{"compound": "K6MgTa2(PO4)6", "space_group": "P-3", "system": "(0001) surface", "method": "band alignment in G0W0 (on r2SCAN's bands)", "E_vac − E_VBM (G0W0, lowest-energy surface) [eV]": 7.43, "depth of the G0W0 conduction band minimum below the vacuum level at the most stable surface [eV]": 0.54}